Simulation summary

BeZn₃S₄ (space group No. 215) | PET-MAD-S 1.6 (machine-learned potential) | G_Hill 42.43 GPa | Hill Young's modulus EH 108.0 GPa | stiffness matrix element C11 115.4 GPa | stiffness matrix element C12 61.07 GPa | stiffness matrix element C44 57.24 GPa | highest Γ-point phonon frequency of the simulation cell 509.9 1/cm
LiIrBi₂O₆ (space group No. 146) | MACE-MPA-0 (machine-learned potential) | G_Hill 27.06 GPa | Hill Young's modulus EH 65.98 GPa | stiffness matrix element C11 113.0 GPa | stiffness matrix element C12 56.11 GPa | stiffness matrix element C13 12.22 GPa | stiffness matrix element C33 37.66 GPa
Pb₂STe (space group No. 166) | SevenNet-l3i5 (machine-learned potential) | G_Hill 21.47 GPa | Hill Young's modulus EH 55.12 GPa | relative energy E_rel (reference: P4/mmm structure) -68.15 meV/atom | Poisson's ratio (Hill) 0.283 | vL (polycrystal) 3.041 km s⁻¹ | transverse sound velocity vt of the polycrystalline aggregate 1.672 km s⁻¹
InGa4As4Sb (space group Cm) | PBEsol | G_Hill 36.09 GPa | Hill Young's modulus EH 90.59 GPa | Poisson's ratio (Hill) 0.255 | empirical-model Hv 5.450 GPa | vL (polycrystal) 4.487 km s⁻¹ | transverse sound velocity vt of the polycrystalline aggregate 2.573 km s⁻¹
Ga₄NSbPAs (space group No. 82) | PET-OMat-S (machine-learned potential) | G_Hill 48.32 GPa | Hill Young's modulus EH 119.2 GPa | highest Γ-point phonon frequency of the simulation cell 486.3 1/cm | Ga₄NP₂As–Ga₄NSb₂As mixing energy (I4̄2m endmembers as reference) 14.60 meV/atom | Poisson's ratio (Hill) 0.233 | empirical-model Hv 7.296 GPa
Li₅MnPt₆ (space group No. 71) | SevenNet-0 (machine-learned potential) (remark: not the ground state) | G_Hill 42.29 GPa | Hill Young's modulus EH 112.4 GPa | Poisson's ratio (Hill) 0.328 | vL (polycrystal) 3.665 km s⁻¹ | transverse sound velocity vt of the polycrystalline aggregate 1.853 km s⁻¹ | Debye temperature (elastic) 255.7 K
Cd₂V₃O₈ (space group No. 12) | PET-OMat-S (machine-learned potential) | G_Hill 42.41 GPa | Hill Young's modulus EH 114.8 GPa | Poisson's ratio (Hill) 0.354 | vL (polycrystal) 5.996 km s⁻¹ | transverse sound velocity vt of the polycrystalline aggregate 2.851 km s⁻¹ | Debye temperature (elastic) 412.8 K
CdInGaSiAs₄ (space group No. 82) | PBEsol | G_Hill 33.09 GPa | Hill Young's modulus EH 84.75 GPa | highest Γ-point phonon frequency of the simulation cell 374.0 1/cm | CdIn₂SiAs₄–CdGa₂SiAs₄ mixing energy (I4̄2m endmembers as reference) -1.658 meV/atom | Poisson's ratio (Hill) 0.281 | vL (polycrystal) 4.530 km s⁻¹
KBaBi (space group No. 216) | PET-OMat-S+D3(BJ) (machine-learned potential) | G_Hill 6.13 GPa | Hill Young's modulus EH 16.71 GPa | stiffness matrix element C11 31.17 GPa | stiffness matrix element C12 14.86 GPa | stiffness matrix element C44 5.06 GPa | Poisson's ratio (Hill) 0.363
Cd5S3SeTe (space group Imm2) | PET-OMAD-S (machine-learned potential) | G_Hill 15.09 GPa | Hill Young's modulus EH 41.37 GPa | Poisson's ratio (Hill) 0.371 | vL (polycrystal) 3.731 km s⁻¹ | transverse sound velocity vt of the polycrystalline aggregate 1.688 km s⁻¹ | Debye temperature (elastic) 188.6 K
Li₂ZnBrCl₃ (space group No. 8) | PET-OMAD-S+D3(BJ) (machine-learned potential) | G_Hill 7.95 GPa | Hill Young's modulus EH 21.07 GPa | highest Γ-point phonon frequency of the simulation cell 394.5 1/cm | Li₂ZnBr₄–Li₂ZnCl₄ mixing energy (P4̄2m endmembers as reference) 1.475 meV/atom | Poisson's ratio (Hill) 0.326 | vL (polycrystal) 3.272 km s⁻¹
InGa2Al2Sb5 (space group I-4m2) | PBEsol | G_Hill 27.71 GPa | Hill Young's modulus EH 70.26 GPa | stiffness matrix element C11 92.69 GPa | stiffness matrix element C12 20.98 GPa | stiffness matrix element C13 37.79 GPa